DFT results

AgCuSn₈ (C222, no. 21) by DFT (PBEsol) -> atomic volume 24.1 Å³ per atom
1T-HfTe₂ (P3̄m1, no. 164) by r²SCAN+rVV10 -> atomic volume 30.9 Å³ per atom
CdMoO₆P (P2₁/c, no. 14) by r²SCAN+U -> atomic volume 12.8 Å³ per atom
MoPd₄ (I4/m, no. 87) by r2SCAN meta-GGA -> atomic volume 14.8 Å³ per atom
Mg₃N₃Sc (R3̄, no. 148) by r2SCAN meta-GGA -> atomic volume 12.2 Å³ per atom
MgPb2SnS4 (P2/m), -1.2% uniaxial strain along [100] by HSE06 hybrid DFT -> atomic volume 23.8 Å³ per atom
GeSe₂ (P2₁/c, no. 14) by rev-vdW-DF2 -> atomic volume 27.4 Å³ per atom
TiWNiAl5 (P2) by DFT (PBEsol) -> atomic volume 14.5 Å³ per atom
Al₂Ga₃P₄Sb (R3m, no. 160) by r2SCAN meta-GGA -> atomic volume 21.9 Å³ per atom
CuLaN₂Sr (C2/m, no. 12) by r2SCAN meta-GGA -> atomic volume 18.0 Å³ per atom
Hf2Ta2B2C3 (P-3m1) by r2SCAN meta-GGA -> atomic volume 11.0 Å³ per atom
SrSnP2 (P212121) by r²SCAN+rVV10 -> atomic volume 26.8 Å³ per atom
PdPtTc₆ (P6̄m2, no. 187) by r2SCAN meta-GGA -> atomic volume 14.3 Å³ per atom
MgPdRhZr (F4̄3m, no. 216) by r2SCAN meta-GGA -> atomic volume 16.7 Å³ per atom
ordered ZrGe₀.₅Si₀.₅ (P2₁/m, no. 11) by r2SCAN meta-GGA -> atomic volume 18.2 Å³ per atom
Zn(IO₃)₂·2H₂O (P1̄, no. 2) by r²SCAN+rVV10 -> atomic volume 11.2 Å³ per atom